Calculated properties

Task: estimate the r²SCAN shifted to the HSE06 gap result for Ra2ThO4 (Pbam).
Answer: static index of refraction (electronic only) 1.95, high-frequency dielectric constant 3.80, optical constant n at 589 nm 1.99, optical birefringence (λ → ∞) 0.039, 589 nm birefringence 0.045 and Abbe number (ν_d) 37